Task: estimate the r2SCAN+rVV10 result for the 119Sn Mössbauer spectrum of Li2BaSnSe4 [I-42m].
Answer: chemical isomer shift of tin relative to SnO2 or CaSnO3 1.52 mm/s, nuclear quadrupole splitting of Sn 0.02 mm/s, EFG Vzz (Sn) -0.28 ×10²¹ V/m² and asymmetry parameter η of the Sn EFG tensor 0.00

Q: What does r2SCAN+rVV10 give for the 119Sn Mössbauer spectrum of Ag2SnCl4 [I41/amd]?
A: The chemical isomer shift of tin relative to SnO2 or CaSnO3 is 4.35 mm/s, the nuclear quadrupole splitting of Sn is -0.77 mm/s, the EFG Vzz (Sn) is 9.33 ×10²¹ V/m² and the asymmetry parameter η of the Sn EFG tensor is 0.00.

Task: estimate the DFT (r2SCAN) result for the 119Sn Mössbauer spectrum of HfRuSn [P-62m].
Answer: chemical isomer shift of tin relative to SnO2 or CaSnO3 1.48 mm/s, nuclear quadrupole splitting of Sn -1.37 mm/s, EFG Vzz (Sn) 16.5 ×10²¹ V/m² and asymmetry parameter η of the Sn EFG tensor 0.08

Task: estimate the r2SCAN+rVV10 result for the 119Sn Mössbauer spectrum of Rb3Ce2SnS6 [C2/m].
Answer: chemical isomer shift of tin relative to SnO2 or CaSnO3 3.96 mm/s, nuclear quadrupole splitting of Sn 0.04 mm/s, EFG Vzz (Sn) -0.45 ×10²¹ V/m² and asymmetry parameter η of the Sn EFG tensor 0.32

Task: estimate the r2SCAN+rVV10 result for the 119Sn Mössbauer spectrum of C16H18Br2Sn [P21].
Answer: chemical isomer shift of tin relative to SnO2 or CaSnO3 1.58 mm/s, nuclear quadrupole splitting of Sn 3.18 mm/s, EFG Vzz (Sn) -37.3 ×10²¹ V/m² and asymmetry parameter η of the Sn EFG tensor 0.42

Q: What does r2SCAN+rVV10 give for the 119Sn Mössbauer spectrum of Cr4SnTe8 [R-3m]?
A: The chemical isomer shift of tin relative to SnO2 or CaSnO3 is 3.27 mm/s, the nuclear quadrupole splitting of Sn is 0.47 mm/s, the EFG Vzz (Sn) is -5.72 ×10²¹ V/m² and the asymmetry parameter η of the Sn EFG tensor is 0.00.

Task: estimate the DFT (r2SCAN) result for the 119Sn Mössbauer spectrum of Ac3Al4Sn2 [C2/m].
Answer: chemical isomer shift of tin relative to SnO2 or CaSnO3 1.70 mm/s, nuclear quadrupole splitting of Sn 0.57 mm/s, EFG Vzz (Sn) -6.93 ×10²¹ V/m² and asymmetry parameter η of the Sn EFG tensor 0.00

Q: What does r2SCAN+rVV10 give for the 119Sn Mössbauer spectrum of Sn2Se3 [P-3m1]?
A: The chemical isomer shift of tin relative to SnO2 or CaSnO3 is 2.52 mm/s, the nuclear quadrupole splitting of Sn is 0.06 mm/s, the EFG Vzz (Sn) is -0.75 ×10²¹ V/m² and the asymmetry parameter η of the Sn EFG tensor is 0.00.

Q: What does DFT (r2SCAN) give for the 119Sn Mössbauer spectrum of SrMg4Sn2 [P42/mnm]?
A: The chemical isomer shift of tin relative to SnO2 or CaSnO3 is 1.91 mm/s, the nuclear quadrupole splitting of Sn is -0.76 mm/s, the EFG Vzz (Sn) is 9.17 ×10²¹ V/m² and the asymmetry parameter η of the Sn EFG tensor is 0.05.

Task: estimate the DFT (r2SCAN) result for the 119Sn Mössbauer spectrum of IrPdZnSn [I-4m2].
Answer: chemical isomer shift of tin relative to SnO2 or CaSnO3 1.23 mm/s, nuclear quadrupole splitting of Sn 0.50 mm/s, EFG Vzz (Sn) -6.03 ×10²¹ V/m² and asymmetry parameter η of the Sn EFG tensor 0.00

Q: What does DFT (r2SCAN) give for the 119Sn Mössbauer spectrum of SrAg2SnSi [I4mm]?
A: The chemical isomer shift of tin relative to SnO2 or CaSnO3 is 1.91 mm/s, the nuclear quadrupole splitting of Sn is -0.11 mm/s, the EFG Vzz (Sn) is 1.27 ×10²¹ V/m² and the asymmetry parameter η of the Sn EFG tensor is 0.00.